First-principles data

LaZnAuAg (R3m) was studied in r²SCAN, where its mass per unit volume equals 9.441 g cm⁻³, its mean NN distance equals 2.831 Å, its lattice parameter a equals 4.627 Å, its length of lattice vector c equals 14.49 Å and its average distance from the Zn site to its 10 nearest neighbors equals 2.975 Å.
Within r²SCAN, amorphous Cu64La23Ti13 (remark: a learned potential made the glass) is found to have a dens. of 7.17 g cm⁻³.